First-principles data

Q: What does PBE give for triclinic SnGeSi2O8 (space group P-1, #2)?
A: The volume of the conventional unit cell is 114.6 Å³ and the number of formula units Z is 1.

Task: estimate the PBEsol result for CdMgZnO3 (space group Cmc21).
Answer: volume of the conventional unit cell (24 atoms) 314.1 Å³